{"compound": "ordered SiSe₀.₅S₀.₅", "space_group": "P2₁/m, No. 11", "method": "r2SCAN+rVV10", "density [g/cm³]": 3.41, "energy above competing phases [meV/atom]": 259, "cohesive energy [eV/atom]": 4.07, "states at Fermi level [per eV per atom]": 0.04}
{"compound": "TlBH₄", "space_group": "F4̄3m, No. 216", "method": "HSE", "calculated least direct gap [eV]": 4.89, "calculated band gap with spin-orbit coupling [eV]": 4.45, "calculated least direct gap with spin-orbit coupling [eV]": 4.52}
{"compound": "Pnma ZrPtGe(001) on P63/mmc WSe2(0001)", "method": "r2SCAN+rVV10", "shortest distance across [Å]": 2.60, "interface dipole [eV]": 0.35}
{"compound": "ordered BaHf₀.₅Ti₀.₅S₃", "space_group": "R3̄m, No. 166", "method": "r2SCAN shifted to the HSE06 gap", "refractive index at long wavelengths": 3.02, "electronic permittivity": 9.11, "refractive index at 589 nm": 3.33, "birefringence at long wavelengths": 0.112, "birefringence at 589 nm": 0.147, "onset of direct absorption at 1 per μm [eV]": 1.22}
{"compound": "CaGeB₂O₆", "space_group": "R3̄, No. 148", "system": "at 300 K", "method": "r²SCAN", "median free path (heat carriers) [nm]": 47, "median speed (heat carriers) [km/s]": 4.2, "median lifetime (heat carriers) [ps]": 9.5}
{"compound": "BiKSTe(112̄0) slab", "space_group": "R3m, No. 160", "system": "4.3 Å film", "method": "HSE", "calculated band gap [eV]": 2.65}
{"compound": "intermetallic VWCrRh₉", "space_group": "R3m, No. 160", "method": "r2SCAN + spin-orbit coupling", "orbital moments (spins along c, W) [μB]": 0.004, "orbital moments (spins along a, W) [μB]": 0.002}
{"compound": "niobium antimonide (Nb₅Sb₄)", "space_group": "I4/m, No. 87", "system": "(110) facet", "method": "r²SCAN", "work function [eV]": 4.18}
{"compound": "intermetallic TiV₄W₃", "space_group": "P4/mmm, No. 123", "method": "r²SCAN", "states at the Fermi level [per eV per atom]": 1.00}
{"compound": "Sc₄SbAsTe₂", "space_group": "P2/m, No. 10", "method": "r²SCAN", "wavelength (dip in reflectance) [nm]": 480, "reflectance (dip in reflectance) [%]": 32}
{"compound": "lanthanum nickel copper phosphide (LaNiCuP₂)", "space_group": "I4̄m2, No. 119", "method": "r²SCAN", "electrons per atom (filled shells, La 5d)": 2.2, "electrons per atom (filled shells, La 4f)": 0.2, "band centre from the Fermi level (filled shells, La 4f) [eV]": -2.01, "electrons per atom (filled shells, Ni 3d)": 8.9, "band centre from the Fermi level (filled shells, Ni 3d) [eV]": -2.22, "electrons per atom (filled shells, Cu 3d)": 9.7}
{"compound": "lanthanum bismuth oxide (LaBi₂O₆)", "space_group": "P3̄1m, No. 162", "method": "r²SCAN", "remark": "metallic, and in good metals electrons carry most of the heat", "bulk over shear modulus": 2.60, "longitudinal sound speed [km/s]": 4.70, "transverse sound speed [km/s]": 2.37, "mean sound speed [km/s]": 2.66, "Debye temperature [K]": 314, "minimum lattice thermal conductivity [W/(m K)]": 0.83}
{"compound": "lanthanum aluminum germanide (La₃Al₂Ge₂)", "space_group": "C2/m, No. 12", "method": "r²SCAN", "interband ε2 (3 eV)": 14, "interband ε2 (5 eV)": 8.4}
{"compound": "IrCo7", "space_group": "Fm-3m", "system": "neutral Ir-on-Co antisite (next to 12 Co), 32-atom cell", "method": "GGA-PBEsol", "density of states within about 0.4 eV of the Fermi level [states/eV per atom]": 1.400, "spin polarisation near the Fermi level [%]": -26.17, "largest spin moment on one atom [μB]": 1.785}
{"compound": "sodium lithium neptunium selenide (NaLi₂Np₃Se₆)", "space_group": "C2/m, No. 12", "method": "r²SCAN", "energy above hull [meV/atom]": 15, "cohesive energy [eV/atom]": 4.46, "density [g/cm³]": 6.61, "formation energy with spin-orbit coupling [eV/atom]": -1.708}
{"compound": "Zr₂Te₃SeCl₄", "space_group": "Cm, No. 8", "system": "+3% shear strain between [100] and [010]", "method": "r²SCAN", "remark": "doubtful: two programs disagree under PBEsol", "calculated band gap [eV]": 0.93}